Formula & Space group & Theory & Result \\
\hline
rhombohedral zirconium palladium nitride (Zr$_2$PdN) & No. 166 & DFT-PBEsol & c$_{13}$ 115.7 GPa; c$_{33}$ 316.2 GPa; c$_{44}$ 49.63 GPa; free-carrier plasma energy averaged over all directions 3.822 eV; basal-plane Drude plasma energy ħω_p 4.346 eV; direction-averaged ρλ 12.87 10⁻¹⁶ Ω m² \\
tetragonal yttrium nickel phosphide (YNiP$_2$) & No. 119 & DFT-PBEsol & c$_{13}$ 85.09 GPa; c$_{33}$ 228.9 GPa; c$_{44}$ 104.0 GPa; free-carrier plasma energy averaged over all directions 4.471 eV; basal-plane Drude plasma energy ħω_p 4.489 eV; bare c-axis plasma frequency ω$_p$,c 4.435 eV \\
RbBrCl2 & R-3m & DFT (r2SCAN) & c$_{13}$ 5.10 GPa; c$_{33}$ 38.47 GPa; c$_{44}$ 6.08 GPa; Hill-averaged Poisson ratio 0.302; longitudinal wave velocity of the polycrystalline aggregate 2.660 km s⁻¹; aggregate shear-wave velocity V$_S$ 1.417 km s⁻¹ \\
tetragonal WPt$_2$Cu intermetallic & No. 123 & DFT-PBEsol & c$_{13}$ 204.7 GPa; c$_{33}$ 334.1 GPa; c$_{44}$ 146.0 GPa; free-carrier plasma energy averaged over all directions 5.916 eV; basal-plane Drude plasma energy ħω_p 6.118 eV; bare c-axis plasma frequency ω$_p$,c 5.490 eV \\